Computed values

Compound	Space group	System	Functional	Remark	Result
titanium selenide (Ti2Se3)	P2_1/m, No. 11	-	r²SCAN	-	modulus of elasticity in shear 38.4 GPa; tensile modulus 93.6 GPa; Poisson's coefficient ν 0.22; ρ 5.30 g/cm^3; bulk modulus under hydrostatic loading 54.8 GPa; elastic anisotropy (universal index) 0.32
C4H14Br4N2Sn	P2_1/c, No. 14	Sn-119 Moessbauer spectrometry	r²SCAN+rVV10	-	Sn Mössbauer isomer shift with respect to CaSnO3 or SnO2 0.98 mm/s; nuclear quadrupole splitting of Sn -0.30 mm/s; principal component of the electric field gradient at the tin site 3.41 ×10²¹ V/m²; η of the EFG at Sn 0.59
NbMo2Al	Ama2	-	GGA-PBEsol	-	atomic volume 15.6 Å^3/atom
GeO4Ti	I4_1/a, No. 88	-	LDA	without LO-TO splitting	top zone-centre optical mode 805 cm⁻¹
Yb2CoOsO6	P-1	189Os Mössbauer spectrum	r²SCAN	-	Os IS (vs. 189Ir source) 0.08 mm/s
niobium vanadium chloride (NbVCl6)	P-31m, No. 162	-	r²SCAN+U+rVV10	-	size of the V NMR quadrupolar coupling CQ 0.320 MHz; highest ν_NQR(V) 0.069 MHz; principal component of the electric field gradient at the chlorine site -6.23 ×10²¹ V/m²; η of the EFG at Cl 0.87; size of the Cl NMR quadrupolar coupling CQ 12.3 MHz; highest ν_NQR(Cl) 6.89 MHz
O11Te4Y2	C2/c, No. 15	-	r²SCAN	-	modulus of elasticity in shear 41.2 GPa; tensile modulus 101 GPa; Poisson's coefficient ν 0.23; ρ 5.80 g/cm^3; bulk modulus under hydrostatic loading 55.6 GPa; elastic anisotropy (universal index) 1.2
intermetallic BaRhBi2	Cmcm, No. 63	-	r²SCAN+rVV10	-	elastic stiffness constant C44 22.7 GPa; elastic stiffness constant C55 24.0 GPa; elastic stiffness constant C66 21.7 GPa
tetragonal thallium indium telluride	I4/mcm, No. 140	-	a thermal average over PBEsol's bands (fitted to HSE06's, with spin-orbit coupling)	-	hole conductivity effective mass (HSE06 bands) 0.399 m₀
HfN2SiZr4	P-6m2, No. 187	+1.2% (0001) biaxial strain	HSE06	-	N(E) within ~0.2 eV of EF 0.507 states/eV per atom
K2ReCl6	P4/mnc	-	r²SCAN+rVV10	-	electron effective mass 1.90 m₀
scandium zirconium titanium arsenide (ScZrTi2As2)	I4mm, No. 107	at the lattice parameters of ScZrTi2Sb2	r²SCAN	without LO-TO splitting	top zone-centre optical mode 265 cm⁻¹